Nb2Fe3Sn (P6_3/mmc)
functional: DFT-r2SCAN
maximum sphere-projected spin moment: 2.63 Bohr magnetons
energy of the most stable non-altermagnetic spin configuration with respect to the most stable altermagnetic one: -249 meV per magnetic atom

Bi3MnS6 (P2_1/m)
functional: DFT-r2SCAN
maximum sphere-projected spin moment: 3.65 Bohr magnetons

Sc2CoNi3 (P6_3/mmc)
functional: DFT-r2SCAN
maximum sphere-projected spin moment: 1.68 Bohr magnetons
energy of the most stable non-altermagnetic spin configuration with respect to the most stable altermagnetic one: -64 meV per magnetic atom

HfTi4In (Cmmm)
functional: DFT-r2SCAN
maximum sphere-projected spin moment: 0.63 Bohr magnetons

CoNiZn2 (I4/mmm)
functional: DFT-r2SCAN
maximum sphere-projected spin moment: 1.76 Bohr magnetons

Fe5Ga3Ge2 (Cmcm)
functional: DFT-r2SCAN
maximum sphere-projected spin moment: 2.51 Bohr magnetons
energy of the most stable non-altermagnetic spin configuration with respect to the most stable altermagnetic one: -68 meV per magnetic atom

MgZn2Fe3O8 (R-3m)
functional: r2SCAN+U
maximum sphere-projected spin moment: 3.88 Bohr magnetons

TiCu9In2 (R-3m)
functional: DFT-r2SCAN
maximum sphere-projected spin moment: 0.88 Bohr magnetons

LaGdO2Te (I4mm)
functional: DFT-r2SCAN
maximum sphere-projected spin moment: 6.86 Bohr magnetons

TiCrCo (Imma)
functional: DFT-r2SCAN
maximum sphere-projected spin moment: 1.63 Bohr magnetons
avg. spin splitting (VBM − 1 eV to VBM): 0.188 eV
average spin splitting in the lowest 1 eV of unoccupied states: 0.13 eV
highest degree of spin polarisation of an electric current: 25 %

BiCoSbO6 (P42nm)
functional: r2SCAN+U
maximum sphere-projected spin moment: 2.62 Bohr magnetons
energy of the most stable non-altermagnetic spin configuration with respect to the most stable altermagnetic one: -8.4 meV per magnetic atom

LaCrIrO6 (P-31c)
functional: r2SCAN+U
maximum sphere-projected spin moment: 2.22 Bohr magnetons